Computed values

crystal	symmetry	case	method	remark	result
yttrium iodide (YI₃)	-	nanosheet, on the lattice of NpI3	HSE	-	computed band gap 2.90 eV
La₃VO₆	Cmc2₁, #36	-	r2SCAN+U	-	density 5.85 g/cm³; energy above competing phases 64 meV/atom
Ra2La2MgTi3O12	R-3m	-	r²SCAN	-	computed band gap 2.84 eV
PdAu₂Bi₆	P2₁/c, #14	-	r2SCAN+rVV10	-	states at the Fermi level per eV per atom of its element (Pd 4d) 0.20; states at the Fermi level per eV per atom of its element (Au 5d) 0.11; states at the Fermi level per eV per atom of its element (Bi 6s) 0.038; states at the Fermi level per eV per atom of its element (Bi 6p) 0.55
Ca₂Cu₅Zn₅	Pmmm, #47	-	r²SCAN	-	mean Bader charge (Ca) 1.39 e; mean Bader charge (Cu) -0.37 e; mean Bader charge (Zn) -0.18 e
Hg₂ZnO₃	Cmc2₁, #36	-	r²SCAN	-	volume 15.4 Å³ per atom
Sc₂NiPd	P4/mmm, #123	-	r²SCAN	-	formation energy -0.70 eV per atom
baddeleyite-type hafnium oxide	-	F-H pair (Fᵢ–Hᵢ)	HSE	F_i–H_i can rearrange into a lower defect	transition level above valence band (+1/0) 0.94 eV; transition level below conduction band (+1/0) 4.75 eV; transition level above valence band (0/-2) 4.44 eV; transition level below conduction band (0/-2) 1.24 eV
YRh₂GaSi	P4/nmm, #129	(100) surface plane, 8.1 Å film	HISS	-	work function 4.06 eV
CsRbUCl₆	P3̄1c, #163	-	r2SCAN+U	-	energy above hull 39 meV/atom; density 3.24 g/cm³
SrFeO₂Cl	C2/m, #12	(110) surface plane, 10.8 Å film	r²SCAN	not the ground state	largest spin moment on one atom 3.914 μB
SmB2C2	P4/mbm	-	r²SCAN	-	volume 10.7 Å³ per atom
Ta₅NbMo₆	Immm, #71	-	r²SCAN	-	absorption of a small sphere in water (400 to 700 nm) 13 μm²/μm³; absorption of a small sphere in water (700 to 1350 nm) 4.1 μm²/μm³
ZnInAlTe₃Se	P1, #1	(001) surface plane, terminated by a half-occupied layer of In, with 2 Te beneath, from the bulk band edges	HSE	-	surface ionization energy 5.30 eV
Co₂AuZn₃	Cmmm, #65	-	r²SCAN	-	mean interband ε2 from 800 to 2500 nm 20
cubic gallium antimonide	-	holes	HSE06 with spin–orbit coupling	-	Seebeck coefficient at 900 K (doping 1e+18 per cm³) 315 μV/K; Seebeck coefficient at 900 K (doping 1e+19 per cm³) 344 μV/K; Seebeck coefficient at 900 K (doping 1e+20 per cm³) 172 μV/K
antifluorite diiridium phosphide	-	-	PBEsol with spin–orbit coupling	-	highest phonon energy 53 meV
YScTe₄	C2/c, #15	-	LDA	doubtful: it includes the strain energy of another functional's geometry	energy of mixing from ScTe2 and YTe2 in the Immm structure 27.32 meV/atom
tetragonal molybdenum disilicide	-	at 600 K	r²SCAN	-	frequency below which heat is carried (50%) 187 cm-1; frequency below which heat is carried (90%) 322 cm-1
rubidium strontium phosphate (RbSrPO₄)	Pnma, #62	electrons in the conduction band	r2SCAN with spin–orbit coupling	-	highest power factor over relaxation time (300 K) 2.8 ×10¹⁰ W/(m K² s); highest power factor over relaxation time (600 K) 7.7 ×10¹⁰ W/(m K² s); highest power factor over relaxation time (900 K) 14 ×10¹⁰ W/(m K² s)
HgInAsSe	R3m	Nd on Hg's site, in the growth that favours it most	r2SCAN+rVV10 with HSE06 band edges	-	formation energy with Fermi level in mid gap 1.19 eV
V₅CoPt₄	P4/mmm, #123	(110) surface plane, 5.6 Å film	r2SCAN+rVV10	-	work function 4.82 eV
MnHClF₂	P2₁/m, #11	-	r2SCAN+U+rVV10 shifted to the HSE06 gap	-	refractive index at long wavelengths 1.64; electronic permittivity 2.70; refractive index at 589 nm 1.66; birefringence at long wavelengths 0.035; birefringence at 589 nm 0.035; Abbe number 51
bismuth nickelate (BiNiO₃)	Pm3̄m, #221	-	r²SCAN	-	density of states within about 0.2 eV of the Fermi level 0.235 states/eV per atom; energy relative to the R-3c structure 75.86 meV/atom
Cd₂MnNpO₆	R3̄, #148	-	r2SCAN+U	-	magnetisation 0.53 T
BeAl₂HfN₄	Pc, #7	-	r²SCAN	-	density 5.74 g/cm³; energy above competing phases 113 meV/atom; cohesive energy 6.07 eV/atom
Cu₂Au₃Ga	Cmmm, #65	-	r²SCAN	-	formation energy -0.07 eV per atom
IrGeP	Pmn21	-	HSE06 with spin–orbit coupling	-	undoped conductivity over relaxation time (300 K) 0.00022 ×10¹⁸ per Ω m s; undoped conductivity over relaxation time (600 K) 0.055 ×10¹⁸ per Ω m s; undoped conductivity over relaxation time (900 K) 0.53 ×10¹⁸ per Ω m s
Hf3TaWSi3N	P-31m	(21-31) surface	GGA-PBEsol	-	surface energy 2.64 J/m²
Gd₄CCl₆	Pbam, #55	-	r2SCAN+rVV10	-	formation energy -2.15 eV per atom
Y4PuSe5	Immm	-	r²SCAN	-	states at the Fermi level per eV per atom of its element (Y 4d) 0.73; states at the Fermi level per eV per atom of its element (Pu 6d) 0.40; states at the Fermi level per eV per atom of its element (Pu 5f) 1.41; states at the Fermi level per eV per atom of its element (Se 4p) 0.077
LaMnIn₅	P4/mmm, #123	-	r²SCAN	-	net magnetic moment 0.00 μB per atom